DFT results

Q: What does BLYP give for ScNiLiAl in F-43m?
A: The DOS within ~0.2 eV of EF is 0.998 states/eV per atom and the Fermi-surface average of vF is 2.396 10⁵ m/s.

Task: estimate the DFT (PBEsol) result for Ag2GaBS4 in I-4.
Answer: directional harmonic mean hole mass ⟨1/mh*⟩⁻¹ 0.762 m_0, Voigt–Reuss–Hill shear modulus 22.16 GPa, E_VRH 61.21 GPa, elastic stiffness coefficient c11 115.2 GPa and elastic stiffness coefficient c12 75.68 GPa

Q: What does HSE06 hybrid DFT give for ZrSn4O10 in P-1?
A: The magnetic moment per atom is 0.00 Bohr magnetons per atom.

Task: estimate the r2SCAN+rVV10 result for Ta2In2O2BrCl7 in P1.
Answer: volume per atom 24.0 A^3/atom

Task: estimate the r2SCAN meta-GGA result for RbPbTlBr6 in P312.
Answer: volume per atom 40.5 A^3/atom

Task: estimate the r2SCAN meta-GGA result for Al3O3N in Pnma (at 300 K).
Answer: lattice component of thermal conductivity (κl) 41 W/(m K), lattice thermal conductivity κ_pure of isotopically pure material 41 W/(m K), lattice thermal conductivity of a polycrystal with 100 nm grains 19 W/(m K), lattice thermal diffusivity 14 mm²/s, isochoric heat capacity per unit volume 2.89 MJ/(m³ K) and specific-heat-weighted anharmonic phonon linewidth in percent of frequency 0.65

Q: What does r2SCAN meta-GGA give for CaSi2B2O8 in P-1?
A: The K0 is 169 GPa.
In experiments on CaSi2B2O8 (danburite, Pnma), the bulk modulus is 113.6 GPa (single crystal, isothermal, K' fixed at 4, single-crystal X-ray diffraction).

Q: What does r2SCAN meta-GGA give for a random alloy of SrRu1.5Sb0.5O6 in P-31m?
A: The ρ is 5.23 g/cm^3.

Q: What does r2SCAN shifted to the HSE06 gap give for AgMnO4 in P21/c?
A: The long-wavelength limit of the optical refractive index n∞ is 2.99, the ε∞ is 8.92, the refractive index n (λ = 589 nm) is 3.54, the zero-frequency electronic birefringence Δn(0) is 0.298, the birefringence at 589 nm is 1.102 and the absorption threshold for vertical transitions at α = 1 μm⁻¹ is 1.48 eV.

Q: What does r2SCAN+U+rVV10 give for KFeBr3 in Pnma?
A: The maximum integrated spin magnetization within an atomic sphere is 3.61 Bohr magnetons, the average spin splitting in the highest 1 eV of occupied states is 0.006 eV, the average spin splitting within 1 eV above the conduction band minimum is 0.00 eV and the total energy of the lowest non-AM ordering minus that of the lowest AM ordering is 0.1 meV per magnetic atom.
As measured, it has an ordered moment of 3.7 μB (for Fe, neutron diffraction).

Q: What does r2SCAN meta-GGA give for ZnH2Se2O8 in P21/c?
A: The elastic constant C46 is 0.6 GPa.

Task: estimate the r2SCAN meta-GGA result for ZnGa4N5 in I-4.
Answer: ρ 6.00 g/cm^3, energy relative to competing phases 132 meV per atom, cohesive energy of the solid 4.07 eV atom⁻¹ and total density of states (TDOS) at EF 0.38 per eV per atom

Q: What does r2SCAN meta-GGA give for MgTi in Cmme?
A: The unsigned quadrupole coupling constant (QCC) of Ti is 3.69 MHz and the position of the highest-frequency peak in the titanium NQR spectrum is 0.789 MHz.

Task: estimate the DFT (PBEsol) result for Cs2TiI6 in Fm-3m.
Answer: lowest zone-center optical phonon frequency (negative if imaginary) 22.30 cm^-1

Task: estimate the r2SCAN meta-GGA result for Fe8Ga in R-3.
Answer: mean energy for a set of vacant lattice sites 1.90 eV

Task: estimate the r2SCAN with HSE06 band edges result for a sulfur vacancy defect in YMgInS4 in Imma (site 8h at 0 0.02 0.25, in the growth that favours it most) (remark: further charges may be stable).
Answer: energy of formation for net charge +2 with the electron chemical potential at the VBM -1.48 eV and energy of formation for net charge 0 with the electron chemical potential at the VBM 1.46 eV